Calculated properties

rhombohedral HfNi3 (R-3m) by PET-OMat-S (machine-learned potential) → cell volume V (hexagonal axes, Z = 9) 462.0 Å³
tetragonal Mg2TiCd (P4/mmm) by r2SCAN → cell volume V 78.26 Å³, number of atoms in the cell 4
PdCo2 (P-3m1) by PBE → cell volume V (3 atoms) 37.72 Å³
gamma-Na2MoO4 by r2SCAN → cell volume V 835.5 Å³, number of formula units Z 8
monoclinic MgPd2Zn5 (C2/m) by HSE06 → cell volume V 246.8 Å³, number of formula units Z 2, volume per atom 15.42 Å³
monoclinic Ti4GaSn (C2/m) by PBEsol → cell volume V 201.5 Å³, number of formula units Z 2
Hg4SiO4 (Cc) by r²SCAN+rVV10 → cell volume V (72 atoms) 1249 Å³
triclinic Li3V2O5 (P-1) by r²SCAN+U → cell volume V 172.2 Å³, number of formula units Z 2, volume per atom 8.610 Å³